Simulation summary

When niobium lead antimonide (Nb6PbSb) (space group Pm-3, no. 200) is calculated with r2SCAN, the magnetic moment is 0.00 μB/formula unit. When Cu16GaAl15Se24S8 (space group P1, no. 1) is calculated with B3LYP, the magnetic moment is 0.00 μB/formula unit. We ran r2SCAN on cesium gold tin antimonide (Cs3AuSn2Sb2) (space group Cmm2, no. 35) and found that its magnetic moment is 0.00 μB/formula unit. When Ti5GeSi2 (space group Cmcm, no. 63) is calculated with PBE, the magnetic moment is 0.00 μB/formula unit. We ran PBE on FeCoMn2 (space group Fm-3m) (remark: another spin order may be lower) and found that its magnetic moment is 7.03 μB/formula unit. When NdNi2Ge2 (space group I4/mmm) is calculated with HSE12 (remark: other calculations of this phase find no net moment), the magnetic moment is 4.61 μB/formula unit. When RhSeBr (space group R3m) is calculated with vdW-DF-cx, the magnetic moment is 0.00 μB/formula unit. We ran r²SCAN+rVV10 on nickel hafnium telluride (NiHf2Te2) (space group I4/mmm, no. 139) and found that its magnetic moment is 0.00 μB/formula unit. When CsCl-type NiIn is calculated with r2SCAN, the magnetic moment is 0.00 μB/formula unit. When cadmium indium tin phosphide (CdIn2SnP4) (space group I-42m, no. 121) is calculated with r²SCAN+rVV10, the magnetic moment is 0.00 μB/formula unit. We ran r²SCAN+U on lithium manganese protactinium oxide (Li8Mn2Pa2O11) (space group P1, no. 1) and found that its magnetic moment is 0.00 μB/formula unit. When CaCdSeS (space group P3m1, no. 156) is calculated with r2SCAN, the magnetic moment is 0.00 μB/formula unit. We ran PBEsol on the Pd-Co-Ni compound PdCoNi2 (space group F-43m, no. 216) (remark: another spin order may be lower) and found that its magnetic moment is 3.40 μB/formula unit. We ran r2SCAN on lithium silicide (LiSi8) (space group I-42m, no. 121) and found that its magnetic moment is 0.00 μB/formula unit. When PrHfO3F (space group Fd-3m, no. 227) is calculated with r2SCAN (remark: 4f moments left out), the magnetic moment is 0.00 μB/formula unit. When the Ir-Ni compound Ir2Ni (space group P-3m1, no. 164) is calculated with HSE06 (remark: other calculations of this phase find no net moment), the magnetic moment is 0.99 μB/formula unit. We ran r2SCAN on CrSeO5 (space group P4/n, no. 85) (remark: another spin order may be lower) and found that its magnetic moment is 2.00 μB/formula unit. When Ruddlesden-Popper Sr2CoO4 is calculated with r2SCAN (remark: the magnetic order is undecided), the magnetic moment is 2.02 μB/formula unit. We ran r²SCAN+U on calcium copper selenite (space group C2/c, no. 15) and found that its magnetic moment is 0.00 μB/formula unit. We ran r2SCAN on the Y-Pd-Ga compound YPd2Ga3 (space group P6/mmm, no. 191) and found that its magnetic moment is 0.00 μB/formula unit. We ran r²SCAN+U on lanthanum tungsten molybdenum oxide (La4W3MoO14) (space group C2/m, no. 12) and found that its magnetic moment is 8.00 μB/formula unit. We ran r²SCAN+U on Tb2NiMnO6 (space group P21/c) (remark: 4f moments left out) and found that its magnetic moment is 5.0 μB/formula unit. When SrTiGeO5 (space group P2_1/c, no. 14) is calculated with r²SCAN+rVV10, the magnetic moment is 0.00 μB/formula unit. When thorium osmium telluride (Th3OsTe2) (space group Pnma, no. 62) is calculated with HSE06, the magnetic moment is 0.00 μB/formula unit.